Simulation summary

| formula | symmetry | case | method | remark | result |
|---|---|---|---|---|---|
| BaGd2Se4 | Pnma | - | r2SCAN+rVV10 | without LO-TO splitting | maximum zone-center phonon frequency (no LO-TO splitting) 208 1/cm |
| NbMoCu3Al3 | #25 | under uniaxial strain of +2.4% in the [001] direction | HSE | - | calculated energy gap 0.0 eV |
| Mo (110) on top of Zr-terminated ZrB2 (0001) | - | - | r2SCAN+rVV10 | - | ideal work of separation (W_sep) 4.67 J/m2; min(W_sep, 2γ_metal) 4.67 J/m2; contact angle 67 °; interface spacing 2.57 angstrom |
| HfZrAg2Ge4 | #99 | - | r²SCAN | - | reflectance at 450 nm 54 %; reflectance at 550 nm 59 %; reflectance at 633 nm 61 %; reflectance at 650 nm 60 % |
| AgAuAl2O4 | P-6m2 | at 5 GPa | r²SCAN | - | ΔV/V -2.550 % |
| C10H13BrO4S | #2 | - | r2SCAN+rVV10 | - | energy above hull (E_hull) 228 meV per atom; atomization energy per atom 4.55 eV per atom; D_calc 1.83 g cm⁻³ |
| Cu2CdGeSeS3 | Cm | self-trapped hole | r²SCAN | no self-trapped carrier was found | energy gain upon self-trapping 0.00 eV |
| Tl2YScS4 | #10 | - | r2SCAN+rVV10 | - | effective hole mass along the ab-plane normal 0.18 m_0; effective mass of holes in the b direction 0.66 m_0; hole mass along the a-axis 0.67 m_0 |
| LaBi3Se6 | #11 | selenium self-interstitial, under the most favorable growth conditions for the defect | r2SCAN+rVV10 with HSE06 band edges | further charges may be stable | E_form (EF at midgap) 1.53 eV |
| Ag2Cr2AsS6 | #12 | - | r²SCAN | - | electron mass parallel to the b-axis 3.5 m_0; electron effective mass along [100] 3.8 m_0; out-of-plane (⊥ ab) electron effective mass m* 9.2 m_0 |
| HfZr2 | #191 | - | r²SCAN | - | Fermi-level density of states g(EF) in the presence of SOC 0.67 per eV per atom; atomization energy per atom with SOC 5.76 eV per atom |
| Cr2SiO4 | #70 | 300 K | r2SCAN+U | - | upper cut-off frequency enclosing 50% of the integrated spectral thermal conductivity κ(ω) 88 1/cm; upper cut-off frequency enclosing 90% of the integrated spectral thermal conductivity κ(ω) 208 1/cm |